| formula | space group | functional | energy of formation [eV/atom] |
|---|---|---|---|
| MgHg3Se3Te | Pmm2 | N12 | -0.2 |
| Mg2SnSb2 | P-3m1 | r2SCAN+rVV10 | -0.3 |